Calculated properties

crystal  space group  method  energy at which direct absorption first reaches 1 per micrometre [eV]  theoretical blueshift of the absorption onset from the bandgap [eV]  energy at which direct absorption first reaches 10 per micrometre [eV]  α at 589 nm (direct transitions only) [per μm]  theoretical maximum power conversion efficiency of a 0.5 μm thick solar cell from direct absorption [%]
trigonal CsK2Bi2Br9  P321, no. 150  r²SCAN+rVV10 shifted to the HSE06 gap  3.18  0.05  3.48  0.00  2.8
Bi6NpO12  R-3  r²SCAN shifted to the HSE06 gap  3.60  0.43  3.92  0.00  1.0
monoclinic C10H10Br2Cl6N2Sn  P2_1/c, no. 14  r²SCAN+rVV10 shifted to the HSE06 gap  4.35  0.14  4.57  0.00  0.0
rhombohedral Cs2Pa(BO3)2  R-3m, no. 166  r²SCAN shifted to the HSE06 gap  3.70  0.80  7.01  0.00  1.6
triclinic Y3SbO7  P-1, no. 2  r²SCAN shifted to the HSE06 gap  5.35  0.29  5.88  0.00  0.0
RbCON4H  P-1  r²SCAN shifted to the HSE06 gap  5.35  0.15  5.43  0.00  0.0
trigonal Rb3BiPa2O9  P-3m1, no. 164  r²SCAN shifted to the HSE06 gap + spin-orbit coupling  3.13  0.35  3.20  0.00  2.8
monoclinic Rb2ReO2F4  C2/m, no. 12  r²SCAN shifted to the HSE06 gap  3.41  0.01  5.81  0.00  0.2